Simulation summary

Task: estimate the r2SCAN result for orthorhombic Co$_{5}$Si$_{3}$ (Cmmm) (remark: other calculations of this phase find no net moment).
Answer: net moment 1.32 μB per formula unit

Q: What does PBEsol+SOC give for rhombohedral molybdenum trifluoride (R$\bar{3}$c) (remark: not the ground state)?
A: The net moment is 2.99 μB per formula unit.

Q: What does r2SCAN+rVV10 give for MoPNSe3 (P1)?
A: The total magnetic moment is 0.00 μB/formula unit.

Task: estimate the r2SCAN result for tetragonal MnFe$_{3}$N$_{4}$ (I$\bar{4}$2m).
Answer: magnetic moment 0.81 μB per formula unit

Task: estimate the r2SCAN+U result for orthorhombic manganese metagermanate (Pmma).
Answer: total spin moment 0.00 μB per formula unit

Task: estimate the PBEsol result for tetragonal Mo$_{4}$CoPtNi$_{2}$ (P4/mmm) (remark: another spin order may be lower).
Answer: magnetic moment 1.06 μB/formula unit

Task: estimate the vdW-DF result for NiTa2O6 (C2/m) (remark: another spin order may be lower).
Answer: net moment per formula unit 2.00 μB

Task: estimate the PBEsol result for RuCoNi (I4mm) (remark: doubtful; another spin order may be lower).
Answer: total spin moment per formula unit 1.17 μB

Q: What does HISS give for monoclinic NiFe$_{5}$ (P2/m) (remark: another spin order may be lower)?
A: The magnetic moment per formula unit is 16.17 μB.

Q: What does PBE give for tetragonal MnFe$_{3}$PdNi$_{3}$ (P4mm) (remark: doubtful; another spin order may be lower)?
A: The total spin moment is 14.09 μB per formula unit.

Task: estimate the rMS-RPBEl result for tetragonal YCr$_{2}$Ga$_{2}$C (P4/mmm) (remark: another spin order may be lower).
Answer: magnetic moment 3.06 μB/formula unit

Task: estimate the r2SCAN result for triclinic Bi$_{8}$CoSi$_{7}$O$_{28}$ (P1) (remark: the magnetic order is undecided).
Answer: net moment 5.00 μB per formula unit

Q: What does HSE06 give for AlCrNi2C (P4/mmm) (remark: another spin order may be lower)?
A: The net magnetic moment is 1.60 μB per formula unit.

Q: What does HSE06 give for BaPa2TiN5 (Immm)?
A: The total spin moment per formula unit is 0.26 μB.

Task: estimate the r2SCAN result for rhombohedral Pd$_{2}$RhSe$_{6}$ (R$\bar{3}$).
Answer: magnetic moment 0.00 μB per formula unit

Q: What does r2SCAN give for tetragonal SrPbRu$_{2}$O$_{6}$ (I$\bar{4}$2m) (remark: another spin order may be lower)?
A: The magnetic moment per formula unit is 4.06 μB.

Q: What does r2SCAN give for tetragonal Ti$_{2}$NiZn$_{2}$ (P4/nmm)?
A: The magnetic moment per formula unit is 0.00 μB.

Q: What does r2SCAN+rVV10 give for Tl2TiO3 (P21/m)?
A: The total spin moment is 0.00 μB/formula unit.

Q: What does r2SCAN+U give for cubic CaVF$_{6}$ (Fm$\bar{3}$m) (remark: the magnetic order is undecided)?
A: The magnetic moment is 1.00 μB per formula unit.

Task: estimate the EV93 result for rhombohedral ZrV$_{2}$CrC$_{4}$ (R3m) (remark: another spin order may be lower).
Answer: magnetic moment 1.61 μB per formula unit

Task: estimate the revTPSS result for L11 CoPt.
Answer: total magnetic moment 2.12 μB per formula unit

Task: estimate the HSEsol result for KAuS2 (C2/m).
Answer: total spin moment per formula unit 0.00 μB

Q: What does r2SCAN give for Ti3V (Fm-3m)?
A: The magnetic moment is 0.25 μB/formula unit.

Task: estimate the r2SCAN+rVV10 result for tetragonal KAgZnAs$_{4}$ (I$\bar{4}$m2).
Answer: net magnetic moment 0.00 μB/formula unit

Task: estimate the r2SCAN+rVV10 result for orthorhombic Pb$_{4}$ZrTiO$_{12}$ (Cmmm).
Answer: magnetic moment 0.00 μB/formula unit

Task: estimate the optB86b-vdW result for trigonal Pb$_{2}$ZrVS$_{6}$ (P$\bar{3}$m1) (remark: another spin order may be lower).
Answer: net moment per formula unit 0.50 μB

Task: estimate the r2SCAN+rVV10 result for rhombohedral Tl$_{2}$Mg(CO$_{3}$)$_{2}$ (R$\bar{3}$m).
Answer: net moment 0.00 μB per formula unit

Task: estimate the r2SCAN result for orthorhombic Zn$_{2}$SnGeN$_{4}$ (Pmn2$_{1}$).
Answer: total magnetic moment 0.00 μB/formula unit

Task: estimate the r2SCAN+rVV10 result for ScBC (P63/mmc).
Answer: total magnetic moment 0.00 μB per formula unit

Q: What does r2SCAN give for tetragonal NbMn$_{3}$Pd$_{12}$ (P4/mmm)?
A: The magnetic moment is 0.00 μB per formula unit.

Task: estimate the r2SCAN result for orthorhombic Sr$_{2}$GaSnN$_{3}$ (Pnma).
Answer: net moment per formula unit 0.00 μB

Q: What does HSEsol give for VTiSi (F-43m) (remark: another spin order may be lower)?
A: The total magnetic moment per formula unit is 4.53 μB.